We ran r2SCAN on BaZn2Al4 (Cmmm) and found that its interband ε2 (3 eV) is 15 and its interband ε2 (5 eV) is 2.8. When La5N6Ta (#12) is calculated with r2SCAN, the interband ε2 (0.5 eV) is 16, the interband ε2 (0.75 eV) is 10, the interband ε2 (1 eV) is 5.0, the interband ε2 (1.25 eV) is 3.6, the interband ε2 (1.5 eV) is 2.3 and the interband ε2 (2 eV) is 3.0. We ran r2SCAN on LaRuSn3 (#107) and found that its interband ε2 (3 eV) is 14 and its interband ε2 (5 eV) is 9.9. When La2AlSi2 (Pbam) is calculated with r2SCAN, the interband ε2 (3 eV) is 14 and the interband ε2 (5 eV) is 8.4.